Calculated properties

r2SCAN predicts that RbSb2(C2O4)F5 (P212121) has an E_above_hull of 36 meV atom⁻¹, a cohesion energy of 4.62 eV atom⁻¹, a ρ_calc of 3.79 g/cc and a formation energy E_f calculated with spin–orbit coupling (SOC) of -1.979 eV atom⁻¹.

r²SCAN+U predicts that monoclinic IrCuBaO5 (C2/c) has an E_above_hull of 91 meV atom⁻¹, a ρ_calc of 7.23 g/cc and a formation energy E_f calculated with spin–orbit coupling (SOC) of -1.431 eV atom⁻¹.

r²SCAN+U gives monoclinic VTa2Mg2O8 (C2/c) an E_above_hull of 12 meV atom⁻¹, a ρ_calc of 6.70 g/cc and a formation energy E_f calculated with spin–orbit coupling (SOC) of -3.039 eV atom⁻¹.

r²SCAN+rVV10 gives orthorhombic WSF4 (Pca21) an E_above_hull of 46 meV atom⁻¹, a cohesion energy of 4.87 eV atom⁻¹, a ρ_calc of 4.68 g/cc and a formation energy E_f calculated with spin–orbit coupling (SOC) of -2.356 eV atom⁻¹.

r²SCAN+U predicts that triclinic CuMnP2O8 (P1) has an E_above_hull of 70 meV atom⁻¹ and a ρ_calc of 3.74 g/cc.

r²SCAN+rVV10 predicts that triclinic UHgI6 (P-1) has an E_above_hull of 28 meV atom⁻¹, a cohesion energy of 2.69 eV atom⁻¹, a ρ_calc of 5.93 g/cc and a formation energy E_f calculated with spin–orbit coupling (SOC) of -0.747 eV atom⁻¹.

r²SCAN+U predicts that orthorhombic VK3Si2O7 (Cmcm) has an E_above_hull of 0.0 meV atom⁻¹ and a ρ_calc of 3.14 g/cc.

r2SCAN gives orthorhombic Sr2RbSbO5 (Immm) an E_above_hull of 0.0 meV atom⁻¹, a cohesion energy of 4.74 eV atom⁻¹, a ρ_calc of 5.31 g/cc and a formation energy E_f calculated with spin–orbit coupling (SOC) of -2.392 eV atom⁻¹.

r²SCAN+rVV10 gives orthorhombic C6H6N4Ni (Pbcn) an E_above_hull of 160 meV atom⁻¹, a cohesion energy of 4.99 eV atom⁻¹ and a ρ_calc of 1.96 g/cc.

r2SCAN predicts that orthorhombic CeSrS3 (Pnma) has an E_above_hull of 20 meV atom⁻¹, a cohesion energy of 5.13 eV atom⁻¹ and a ρ_calc of 4.36 g/cc.

r²SCAN+rVV10 gives tetragonal K4RbBr5 (I4/mmm) an E_above_hull of 5 meV atom⁻¹, a cohesion energy of 3.17 eV atom⁻¹ and a ρ_calc of 2.95 g/cc.

r2SCAN predicts that Y2SiS5 (P21/c) has an E_above_hull of 34 meV atom⁻¹, a cohesion energy of 5.22 eV atom⁻¹ and a ρ_calc of 3.60 g/cc.